- trititanium pentoxide (Ti$_3$O$_5$) [No. 12]: r2SCAN+rVV10 elongation of the equilibrium morphology 1.05, flatness of the equilibrium crystal habit 1.12, dominant facet family's share of the equilibrium crystal shape (ECS) area 34 %, weighted surface energy of the Wulff shape 1.214 J/m2, formation energy of a 5 nm nanoparticle -3.171 eV atom⁻¹, Wulff crystal sphericity 0.89
- SrHf$_4$Se$_8$ [No. 166]: r2SCAN elongation of the equilibrium morphology 1, flatness of the equilibrium crystal habit 1.391, dominant facet family's share of the equilibrium crystal shape (ECS) area 38 %, weighted surface energy of the Wulff shape 0.43 J/m2, formation energy of a 5 nm nanoparticle -1.553 eV atom⁻¹, Wulff crystal sphericity 0.90
- Ge$_5$Te$_6$ [No. 166]: r2SCAN+D4 (remark: with most of the surface rearranged) elongation of the equilibrium morphology 1, flatness of the equilibrium crystal habit 1.92, dominant facet family's share of the equilibrium crystal shape (ECS) area 55 %, weighted surface energy of the Wulff shape 0.22 J/m2, formation energy of a 5 nm nanoparticle 0.030 eV atom⁻¹